First-principles data

r2SCAN+rVV10 predicts that K2LiAsS4 [Fddd, orthorhombic] has an electron effective mass along [001] of 1.4 m0, an electron mass parallel to the a-axis of 1.6 m0 and an electron effective mass m_e* along the b direction of 2.5 m0. MACE-MPA-0 (machine-learned potential) predicts that Mn4Al3Si [P4/mmm, tetragonal] (remark: doubtful: it relaxed to a cell whose proportions differ from the given one's by over 8%) has a lowest zone-center optical phonon frequency (negative if imaginary) of 99.73 cm⁻¹. DFT (r2SCAN) gives a neutral Sn vacancy (11-fold site) in Ca2Pd3Sn2 [R3m] (28-atom cell, from the pure elements) (remark: doubtful: it includes the strain energy of another functional's geometry) an E_f of 1.35 eV. r2SCAN+rVV10 gives Y6AsTe3S2 [C2/m] an unscreened Drude plasma frequency ħω_p of 3.01 eV, a lowest unscreened intraband plasma energy over electric-field directions of 1.94 eV, a lowest plasmon energy of 16.52 eV, a −ε_1/ε_2 at 633 nm of 0.07, a solar absorptance of an opaque sample of 52 % and a VLT (10 nm film) of 49 %. r2SCAN+U shifted to the HSE06 gap predicts that SrLa3Ti4O12 [P1] has a refractive index at 589 nm at 5° to the c axis of 1.54, an index of refraction at 589 nm along a principal axis tilted 41° from a of 2.03 and a principal refractive index at 589 nm (41° from b) of 2.56. r2SCAN+rVV10 predicts that CH5BN2S [Pnma, orthorhombic] has a minimum H–N interatomic distance of 1.02 Å, a minimum C–N interatomic distance of 1.17 Å, a minimum H–B interatomic distance of 1.21 Å and a minimum C–S interatomic distance of 1.61 Å. r2SCAN+rVV10 predicts that Y3SbSe2 [Immm, orthorhombic] has a ħω_p of 4.99 eV, a v_F,rms of 7.66 ×10⁵ m/s, a bulk resistivity × electron mean free path of 15.7 ×10⁻¹⁶ Ω m², a plasma frequency along the direction where it is lowest of 4.63 eV, a largest intraband plasma frequency of 5.26 eV and a best-axis ρλ of 14.8 ×10⁻¹⁶ Ω m². DFT (r2SCAN) gives Y3CoPt [P21/c] a net magnetic moment μ of 0.00 Bohr magnetons per atom.